Calculated properties

We ran PBEsol+DMFT at 600 K with U = 5.8 eV on Sr3VHO4 (Pmmm) (u: 5.8, double counting: following, kelvin: 600) and found that its magnetic ions' share of the states at the poorer edge of the gap by DMFT, taken as 0 if there is no gap or a wide band sets it is 0.0 %.